DFT results

Formula, Space group, Method, Calculated E_g^dir − E_g (DD-RSH-CAM) [eV]
RbBaSb, P63/mmc, DD-RSH-CAM with spin-orbit coupling, 0.30
TaLi₃Te₄, P4̄3m, DD-RSH-CAM with spin-orbit coupling, 0.34
CuBS₂, I4̄2d, DD-RSH-CAM with spin-orbit coupling, 0.00
SiSe₂O₈, C2/c, DD-RSH-CAM with spin-orbit coupling, 0.00
Ga2O3, Immm, DD-RSH-CAM with spin-orbit coupling, 0.00
GeO₂, I4/m, DD-RSH-CAM with spin-orbit coupling, 0.00
defect chalcopyrite CdIn2Te4, I-4, DD-RSH-CAM with spin-orbit coupling, 0.00